Simulation summary

V2ZnCu (P4mm)
functional: rev-vdW-DF2
conventional cell volume (4 atoms): 53.37 Å³
volume per atom: 13.34 Å³

BaCaBiH (P-6m2)
functional: B1WC
conventional cell volume (Z = 1): 113.1 Å³
volume per atom: 28.27 Å³

rhombohedral Cd₅Zn₂Se₃Te₄ (R3m, no. 160)
functional: Stillinger-Weber (force field)
conventional cell volume (hexagonal axes, 42 atoms): 1244 Å³
volume per atom: 29.61 Å³

hexagonal NbAlCo (P6₃/mmc, no. 194)
functional: AM05
conventional cell volume (Z = 2): 83.85 Å³

tetragonal Mn₂Al (I4/mmm, no. 139)
functional: HSE06
conventional cell volume: 66.99 Å³
number of formula units Z: 2

trigonal SbB₅N₆ (P3m1, no. 156)
functional: SevenNet-l3i5 (machine-learned potential)
conventional cell volume (12 atoms): 88.41 Å³

trigonal ordered Cd₀.₅Hg₀.₅Se (P3m1, no. 156)
functional: PBEsol
conventional cell volume (4 atoms): 114.6 Å³
volume per atom: 28.65 Å³

tetragonal TaCu₂Zn₃ (P4/mmm, no. 123)
functional: PBEsol
conventional cell volume: 80.04 Å³
number of atoms in the cell: 6
volume per atom: 13.34 Å³